First-principles data

crystal; space group; case; theory; remark; result; expt.
tetragonal ZnGa2Po4; P-42m; -; r2SCAN+rVV10; -; electronic density of states N(EF) with SO coupling 0.02 per eV per atom; -
orthorhombic NiPd2Te2; Ibam; -; r²SCAN; -; "reflectivity at 450 nm 51 %; reflectivity at 550 nm 58 %; reflectivity at 633 nm 61 %; reflectivity at 650 nm 61 %"; -
triclinic silver bismuth tungstate; P-1; -; r²SCAN; without LO-TO splitting; highest Γ-point phonon frequency 883 1/cm; -
monoclinic GeSn4C; Cm; at a pressure of 4.5 GPa; r²SCAN; -; "unit cell dimension a 13.51 Å; b-axis length 4.037 Å; c 5.863 Å; mass density 6.407 g/cc; mean distance to the closest neighbouring atom 2.263 Å; min. Ge–1NN distance 1.959 Å"; -
LiSb3O8; P21/c; -; r²SCAN; -; theoretical band-gap energy 2.12 eV; -
rhombohedral B2PAs; R3m; (10-10)-plane biaxial strain: +2.4%; r2SCAN-L; -; "harmonic average of the effective mass of holes over crystal directions 0.260 mₑ; E_strain 16.41 meV/atom; mean in-plane stress (negative in compression) 8.451 GPa"; -
Hf3Ti3N5; Cm; dilute Cu solute; r²SCAN; -; "dilute heat of solution of Cu 2.41 eV; enthalpy of solution of Cu at saturation 2.50 eV; lattice volume change per dissolved copper atom -1.4 Å³; enthalpy of solution at saturation relative to that from the pure element 0.09 eV"; -
rhombohedral CaAl2O(BO3)2; R-3c; conduction electrons; r2SCAN+SOC; -; "thermopower S with 1e+18 carriers/cm³ at 900 K -555 uV/K; thermopower S with 1e+19 carriers/cm³ at 900 K -358 uV/K; thermopower S with 1e+20 carriers/cm³ at 900 K -172 uV/K"; -
tetragonal KYC8O8; P4/mcc; -; r²SCAN; -; energy separation between the two highest valence bands 0.00 eV; -
BaSr2Ge3O9; P-1; -; r²SCAN; -; energy separation between the two highest valence bands 0.17 eV; -
glassy La0.17Ta0.13Bi0.12Te0.58O1.92; -; -; r²SCAN; a learned potential made the glass; ε(0) 20.478; -
tetragonal Y5Ga2Al; I4/mcm; -; r²SCAN; -; "elastic stiffness C11 112 GPa; elastic stiffness C12 35.8 GPa; elastic stiffness C13 43.8 GPa; elastic stiffness C33 81.1 GPa; elastic stiffness C44 47.3 GPa; elastic stiffness C66 45.5 GPa"; -
spinel zinc thioaluminate; -; -; HSE06; -; theoretical band-gap energy 3.43 eV; band gap = 3.42 eV (spinel)
trigonal KHgRuBr6; P312; -; HSE06; -; theoretical band-gap energy 1.67 eV; -
CeCuAsH; P-3m1; -; r²SCAN; -; formation energy from the elements -0.93 eV/atom; -
monoclinic Sr2Mg6Zn; C2/m; -; r²SCAN; -; "reflectivity at 450 nm 69 %; reflectivity at 550 nm 72 %; reflectivity at 633 nm 76 %; reflectivity at 650 nm 76 %"; -